Compound; Symmetry; Case; Method; Λ_median of heat-carrying phonons [nm]; Median heat-carrier speed [km s⁻¹]; Median lifetime of heat-carrying phonons [ps]
Cr1 Ga1 S3; #15; T/K = 600; r²SCAN; 90; 3.4; 22
Al1 Cr2 Mn1 Se6; #146; T/K = 600; r²SCAN; 17; 2.4; 6.0
O11 Sr4 Zr4; #1; T/K = 300; r²SCAN; 23; 3.2; 5.0
Ba1 N1 Nb1 O2; #99; T/K = 600; r²SCAN; 7.7; 3.4; 3.5
CsBa2SnS4Cl; I4/mcm; at 300 K; r2SCAN+rVV10; 19; 2.0; 8.9
Ba2IrO4; I41/acd; at 300 K; r²SCAN; 19; 2.2; 7.5
Mn1 Se4 Y2; #227; T/K = 300; r2SCAN+rVV10; 93; 2.0; 37
Cu2 Mg1 S1 Se3 Si1; #8; T/K = 600; r²SCAN; 63; 2.4; 21